First-principles data

| formula | symmetry | system | experiment | theory | constant-volume heat capacity at 298 K (r2SCAN, harmonic approximation) [J/(mol K)] |
|---|---|---|---|---|---|
| ordered Zr0.8Ti0.2N | I4/m | - | - | r2SCAN, harmonic, at constant volume | 39.4 |
| Cu16Cd8Sn7SiTe32 | I-42m | - | - | r2SCAN+rVV10, harmonic, at constant volume | 1542 |
| ScAsO3 | Pnma | - | - | r2SCAN, harmonic, at constant volume | 98.5 |
| ordered SiTe0.5S1.5 | C2 | - | - | r2SCAN+rVV10, harmonic, at constant volume | 63.0 |
| MgHfAgB3 | P-3m1 | element: Ag | - | r2SCAN, harmonic, at constant volume | 106.8 |
| YInS3 | Pnma | element: In | - | r2SCAN, harmonic, at constant volume | 115.5 |
| ordered Mg0.5Zn0.5Te | Pmn2_1 | - | - | r2SCAN+rVV10, harmonic, at constant volume | 47.4 |
| CaC6 | P6/mmm | - | - | r2SCAN, harmonic, at constant volume | 83.3 |
| MgMoO4 (magnesium molybdate) | P-1 | - | MgMoO4 (C2/m): heat capacity 26.57 cal/(mol K) (298 K) | r2SCAN, harmonic, at constant volume | 108.0 |
| CaMnB4 | Pbam | - | - | r2SCAN, harmonic, at constant volume | 94.8 |
| Sc3CBi | Pm-3m | - | - | r2SCAN, harmonic, at constant volume | 110.0 |
| Bi2MnTe4 (manganese bismuth telluride) | R-3m | - | - | r2SCAN+rVV10, harmonic, at constant volume | 171.5 |
| Hf3AlC2 MAX phase | - | - | - | r2SCAN, harmonic, at constant volume | 120.6 |
| Ba10CuB5N12 | C2/m | - | - | r2SCAN+rVV10, harmonic, at constant volume | 549 |
| spinel zinc aluminum selenide (ZnAl2Se4) | - | - | - | r2SCAN, harmonic, at constant volume | 161.7 |
| L21 Pd2HfAl | - | - | - | r2SCAN, harmonic, at constant volume | 95.6 |
| VNiGa | F-43m | element: Ni | - | r2SCAN, harmonic, at constant volume | 67.5 |
| Ta2O5 | C2/c | - | Ta2O5 (phase not stated): heat capacity 135.1 J/(mol K) (298 K) | r2SCAN, harmonic, at constant volume | 133.0 |
| ScAg2 | I4/mmm | - | - | r2SCAN, harmonic, at constant volume | 71.7 |
| Tb3Sb2Te | C2/c | - | - | r2SCAN+rVV10, harmonic, at constant volume | 145.8 |
| LiPd2Ga | I4/mmm | - | - | r2SCAN, harmonic, at constant volume | 90.4 |
| BaAg4Te3 | P4/mmm | - | - | r2SCAN+rVV10, harmonic, at constant volume | 196.8 |
| K5Au4Cd4 | I4/m | - | - | r2SCAN, harmonic, at constant volume | 320 |
| GaCr12N6 | R-3 | - | - | r2SCAN, harmonic, at constant volume | 372 |